First-principles data

VGe₂ [P6₂22, no. 180]
functional: PBEsol+DMFT
electronic heat capacity coefficient γ: 8.187 mJ/(mol K²)

CaIrB [P-6m2]
functional: DFT-r2SCAN
energy above hull: 40 meV/atom
cohesive energy: 5.75 eV/atom
states at Fermi level: 0.36 per eV per atom
unenhanced Sommerfeld coefficient: 2.52 mJ/(mol K²)
density: 8.03 g/cm³
formation energy with spin-orbit coupling: -0.591 eV/atom

PbAl₂O₄ [Ama2, no. 40]
functional: r²SCAN, harmonic
ratio of the lowest phonon gap's upper edge to its lower (1 if there is no gap) by r2SCAN: 1.06
zero-point energy by r2SCAN: 76.7 meV per atom
vibrational entropy at 298 K by r2SCAN: 140.0 J/(mol K)

Na₂Al(OH)₄Cl [P4/nmm, no. 129]
functional: DFT-r2SCAN
vibrational entropy (50 K): 16 J/(mol K)
vibrational entropy (100 K): 61 J/(mol K)
vibrational entropy (200 K): 149 J/(mol K)
vibrational entropy (298 K): 218 J/(mol K)
vibrational entropy (600 K): 371 J/(mol K)
vibrational entropy (1000 K): 499 J/(mol K)